Simulation summary

The (001) facet of perovskite GdVO₃ (10.5 Å thick film) was studied in HSE06 (remark: not the ground state), where its magnetic moment equals 1.80 μB/atom.

Within r2SCAN, monoclinic BiAuOSe (#4) is found to have a hole mass (at 28° from [10−1]) of 0.98 m_e, a hole mass (along b) of 1.2 m_e and a hole mass (at 6° from [101]) of 3.1 m_e.

Tl2CeYS4 (P2/m) was studied in r²SCAN+rVV10, where its effective density of valence states at 300 K equals 1e+21 per cm³, its distance to the next valence band of its spin equals 0.99 eV and its distance to the valence top of the other spin equals 1.02 eV.

Within r²SCAN+rVV10, In₂S₃(001) on hexagonal GaN(112̄0) is found to have a work of separation of 1.45 J/m², a shortest distance across of 2.18 Å and an interface dipole of -0.56 eV.

Ba6AgIn2N (P21/c) was studied in r2SCAN, where its mean Bader charge (Ba) equals 1.12 e, its mean Bader charge (Ag) equals -1.06 e, its mean Bader charge (In) equals -1.90 e and its mean Bader charge (N) equals -1.87 e.

Within LDA (VWN), LaN (P63/mmc) (on the lattice of YN) is found to have a density of states within about 0.2 eV of the Fermi level of 0.274 states/eV per atom and a mean Fermi velocity of 3.751 10⁵ m/s.

Within r²SCAN+rVV10, Ni2SnSe3 (R-3m) is found to have a colour CIELAB (L*) of 80, a colour CIELAB (a*) of 0.00, a colour CIELAB (b*) of 4 and a colour CIELAB (C*) of 4.

trigonal BiSb₅Se₆Te₃ (#156) was studied in optB88-vdW, where its electron effective mass equals 0.12 m_e.